Computed values

formula; symmetry; theory; result
ordered BiTeBr0.5Cl0.5; P3m1, No. 156; r²SCAN+rVV10 shifted to the HSE06 gap; "ordinary refractive index at 589 nm 3.79; n_c(589 nm) 3.27"
C11H15Cl2NO2; P21; r²SCAN+rVV10 shifted to the HSE06 gap; "RI at 589 nm (vibration direction 9° from a) 1.63; b-axis refractive index at 589 nm 1.71; refractive index at 589 nm for light polarized nearly perpendicular to the ab plane 1.79"